DFT results

| Formula | Symmetry | System | Method | Remark | Result | expt. |
|---|---|---|---|---|---|---|
| TlNiInF6 | P312 | - | DFT-HSE06 | - | highest Ni on-site moment magnitude within atom-centered spheres 1.76 Bohr magnetons | - |
| V3RuIr6 | P2_1/m | Mössbauer hyperfine parameters of 99Ru | DFT-r2SCAN | - | Ru isomer shift δ (vs. Ru metal) -0.05 mm/s; quadrupole coupling eQV_zz at the Ru site -0.24 mm/s; V_zz(Ru) -3.12 ×10²¹ V/m²; ruthenium electric field gradient (EFG) asymmetry parameter 0.53 | - |
| Sr3RhSn3 | C2/m | - | DFT-r2SCAN | - | mean atoms-in-molecules (AIM) basin volume for Sr 21.5 Å^3; mean atoms-in-molecules (AIM) basin volume for Rh 28.6 Å^3; mean atoms-in-molecules (AIM) basin volume for Sn 39.8 Å^3 | - |
| monoclinic GaTe | C2/m | - | r2SCAN+rVV10 | - | heat of formation -0.42 eV per atom | formation enthalpy = -78 kJ/mol (298 K, calorimetry) |
| W2MoTe4Se2 | P3m1 | conduction-band electrons | HSE06 with spin–orbit coupling | - | thermopower at 900 K for a doping level of 1e+18 cm⁻³ -147 μV K⁻¹; thermopower at 900 K for a doping level of 1e+19 cm⁻³ -255 μV K⁻¹; thermopower at 900 K for a doping level of 1e+20 cm⁻³ -157 μV K⁻¹ | - |
| C10H12CdN10O12 | P-1 | - | r2SCAN+rVV10 | - | stiffness matrix element C24 -2.7 GPa; stiffness matrix element C25 -12.8 GPa; stiffness matrix element C26 11.9 GPa; stiffness matrix element C34 -0.3 GPa; stiffness matrix element C35 -13.5 GPa; stiffness matrix element C36 1.6 GPa | - |
| LuAg2 | P6/mmm | - | WC | doubtful: it includes the strain energy of another functional's geometry | heat of formation -0.23 eV per atom | - |
| K3Tb2DySe6 | C2/m | - | r2SCAN+rVV10 | - | effective mass of electrons along the crystallographic a axis 0.45 m₀; electron effective mass along b 0.45 m₀; m_e* (⊥ ab) 0.71 m₀ | - |
| FeRhIrPd | P4mm | - | DFT-r2SCAN | - | shear modulus of elasticity 111 GPa; elastic modulus 288 GPa; Poisson ratio (ν) 0.29; mass density 13.7 g/cm3; hydrostatic bulk modulus 233 GPa; A^U 0.39 | - |
| Ra2AmNbO6 | Fm-3m | - | DFT-r2SCAN | - | V/N 16.2 Å³ per atom | - |
| Y2Ru2Si2C | C2/m | - | DFT-r2SCAN | - | imaginary dielectric function ε_2 (interband only) at 3 eV 14; imaginary dielectric function ε_2 (interband only) at 5 eV 8.3 | - |
| BaP3 | C2/m | - | HSE06 with spin–orbit coupling | - | Seebeck coefficient S (undoped, DOS scattering, 600 K) -906 μV K⁻¹; Seebeck coefficient S (undoped, DOS scattering, 900 K) -652 μV K⁻¹ | - |
| GeSiON2 | P2_1 | - | DFT-r2SCAN | - | high-frequency dielectric constant 3.48; lattice contribution to the permittivity ε_latt 2.98; index of refraction 1.87; birefringence Δn 0.108; below-gap reflectance 0.091; electronic dipole polarizability 6.92 Å³ per formula unit | - |
| Ti3V3Pt2 | Pmm2 | - | DFT-r2SCAN | - | heat of formation -0.60 eV per atom | - |
| InAs0.3125P0.6875/In0.5625Al0.4375P on InP(001) | - | - | HSE06 with spin–orbit coupling | - | valence band step from In0.5625Al0.4375P to InAs0.3125P0.6875 0.282 eV; calculated E_g(InAs0.3125P0.6875) 1.020 eV; calculated E_g(In0.5625Al0.4375P) 1.839 eV | - |
| Li2HgGeO4 | I-42m | - | DFT-r2SCAN | - | V_zz(O) 7.83 ×10²¹ V/m²; oxygen electric field gradient (EFG) asymmetry parameter 0.91; magnitude of C_Q(O) 4.84 MHz; position of the highest-frequency peak in the oxygen NQR spectrum 1.30 MHz | - |